Calculated properties

Crystal & Space group & Functional & PBEsol Reuss bulk modulus KR at 300 K [GPa] \\
\hline
Sc₂WCoOs₄B₂ & P4/mbm & PBEsol, Reuss's bound at 300 K & 275.5 \\